DFT results

monoclinic Sc2InAl3N6 (scandium indium aluminum nitride) (Pm) / DFT-r2SCAN / unit cell volume (12 atoms) 120.5 Å³
orthorhombic ZrTa intermetallic (Cmmm) / DFT-r2SCAN / volume of the unit cell (4 atoms) 80.39 Å³
Y2B (R-3m) / DFT-PBEsol / conventional cell volume (hexagonal axes, Z = 3) 217.2 Å³
monoclinic Al2AgS3I (Cm) / MACE-MPA-0 (machine-learned potential) / volume of the unit cell (Z = 2) 355.0 Å³ / volume per atom 25.35 Å³